Calculated properties

orthorhombic ZrIrAlGa (space group Cmc21, orthorhombic) by r²SCAN -> volume of the conventional unit cell (Z = 4) 268.4 Å³
MgHg4Se3Te2 (space group R3m) by PET-OMat-S (machine-learned potential) -> volume of the conventional unit cell (hexagonal axes) 974.2 Å³, number of atoms in the cell 30
rhombohedral ScCl3 (scandium trichloride) (space group R-3, rhombohedral) by DFT-LDA -> conventional cell volume (hexagonal axes, 24 atoms) 561.0 Å³
TiNb2Ge (space group Cmcm) by PET-MAD-S 1.6 (machine-learned potential) -> volume of the conventional unit cell (16 atoms) 267.4 Å³, volume per atom 16.71 Å³
tetragonal CaAu4Ag2 (space group I4/mmm, tetragonal) by HSE -> volume of the conventional unit cell (14 atoms) 278.2 Å³
hexagonal Zr6PdSe2 (space group P-62m, hexagonal) by r²SCAN -> volume of the unit cell (Z = 1) 181.2 Å³
CaPb2O2Br2 (space group C2/m) by optB86b-vdW -> volume of the unit cell 337.0 Å³, number of atoms in the cell 14, volume per atom 24.07 Å³
trigonal CeNiV2O8 (space group P-3m1, trigonal) by r2SCAN+U -> cell volume V (12 atoms) 166.7 Å³
orthorhombic TiRu4Ge3 (space group Pmmm, orthorhombic) by r²SCAN -> unit cell volume (8 atoms) 110.2 Å³, volume per atom 13.78 Å³
tetragonal Fe5Co4Pd (space group P4/m, tetragonal) by MACE-MPA-0 (machine-learned potential) -> volume of the unit cell (Z = 1) 121.4 Å³
cubic disodium molybdate by r²SCAN -> unit-cell volume 740.9 Å³, number of formula units Z 8
orthorhombic MgCdZn2O4 (space group Amm2, orthorhombic) by GGA-PBE -> cell volume V 223.1 Å³, number of formula units Z 2
orthorhombic CoP (cobalt monophosphide) (space group Pnma, orthorhombic) by r²SCAN -> volume of the unit cell 89.93 Å³, number of formula units Z 4, volume per atom 11.24 Å³
cubic Mn8N (space group Fm-3m, cubic) by MACE-MPA-0 (machine-learned potential) -> cell volume 387.8 Å³, number of formula units Z 4
Co2Cu4AgAl (space group Pmm2) by EAM (force field) -> cell volume (8 atoms) 104.8 Å³
cubic Nb2Cd3P4 (space group P-43m, cubic) by r²SCAN -> volume of the unit cell 199.0 Å³, number of atoms in the cell 9, volume per atom 22.12 Å³
monoclinic Pr5Ru2O12 (space group C2/m, monoclinic) by r2SCAN+rVV10 -> conventional cell volume (Z = 2) 560.1 Å³
cubic Ta2NbIr (space group Fm-3m, cubic) by r2SCAN+SOC -> conventional cell volume 266.7 Å³, number of formula units Z 4, volume per atom 16.67 Å³
NbO2 (space group P63/mmc) by PBE+D3(BJ) -> volume of the unit cell 74.07 Å³, number of formula units Z 2, volume per atom 12.35 Å³
monoclinic (Se4)(SO3F)2 (space group C2/m, monoclinic) by HSE06+D3 -> unit cell volume (Z = 2) 493.9 Å³, volume per atom 17.64 Å³
orthorhombic Ca4NiCo3 (space group Pmm2, orthorhombic) by GGA-PBEsol -> unit cell volume 169.7 Å³, number of formula units Z 1, volume per atom 21.21 Å³
Sr3PdGa10O20 (space group C2/m) by r²SCAN -> volume of the unit cell 879.2 Å³, number of formula units Z 2
hexagonal AuPd4In3 (space group P-6m2, hexagonal) by PET-OMat-S (machine-learned potential) -> conventional cell volume (Z = 1) 155.5 Å³, volume per atom 19.44 Å³
Sc2FeRh (space group Fm-3m) by r²SCAN -> cell volume V 258.2 Å³, number of atoms in the cell 16
tetragonal Ba3OTe2 (space group P4/nmm, tetragonal) by r²SCAN -> cell volume V (12 atoms) 437.5 Å³
tetragonal CdTe (cadmium(II) telluride) (space group P42/mnm, tetragonal) by Stillinger-Weber (force field) -> unit cell volume (Z = 4) 294.6 Å³, volume per atom 36.83 Å³
monoclinic LiGdO2 (space group P21/c, monoclinic) by HSE -> conventional cell volume (16 atoms) 183.8 Å³, volume per atom 11.49 Å³
trigonal Hf2Nb2VN5 (space group P3m1, trigonal) by MS-PBEl -> conventional cell volume 107.8 Å³, number of formula units Z 1
monoclinic Cd2Ti2SnO8 (space group C2/m, monoclinic) by HSE -> unit-cell volume (Z = 2) 326.5 Å³
rhombohedral CoNi4Si10 (space group R-3m, rhombohedral) by GFN1-xTB (tight binding) -> unit cell volume (hexagonal axes, Z = 3) 658.2 Å³
cubic Na2O (sodium monoxide) (space group Fm-3m, cubic) by rev-vdW-DF2 -> cell volume (12 atoms) 170.6 Å³
tetragonal Y4LaAl5 (space group P4/mmm, tetragonal) by r²SCAN -> cell volume 242.3 Å³, number of atoms in the cell 10